Computed values

TlRbO2 (space group R-3m) was studied in r2SCAN, where its volume of the unit cell (hexagonal axes, 12 atoms) equals 201.8 Å³. CdPb3S2Te2 (space group P4/mmm) was studied in PBE, where its conventional cell volume equals 240.1 Å³ and its number of atoms in the cell equals 8. InLiTe2 (space group P3m1) was studied in PET-OMat-S+D3(BJ) (machine-learned potential), where its unit cell volume equals 127.2 Å³, its number of formula units Z equals 1 and its volume per atom equals 31.80 Å³. Within PET-OMat-S+D3(BJ) (machine-learned potential), Sn2SSe3 (space group P3m1) is found to have a unit cell volume of 149.0 Å³ and a number of formula units Z of 1.